{"formula": "francium zinc cadmium arsenide Fr2ZnCdAs2", "sg": "#187", "case": "periodic 1/1 multilayer", "xc": "PBEsol", "modulus of rigidity (Hill average) [GPa]": 16.45, "Young's modulus (Voigt–Reuss–Hill average) [GPa]": 41.67, "elastic stiffness coefficient c11 [GPa]": 70.05, "elastic stiffness coefficient c12 [GPa]": 31.67, "elastic stiffness coefficient c13 [GPa]": 8.89, "elastic stiffness coefficient c33 [GPa]": 43.80}